r²SCAN+U gives MnGaTeO6 (C2/c) (at 300 K) a cutoff frequency for 50% of the phonon heat transport of 80 cm⁻¹ and a cutoff frequency for 90% of the phonon heat transport of 227 cm⁻¹.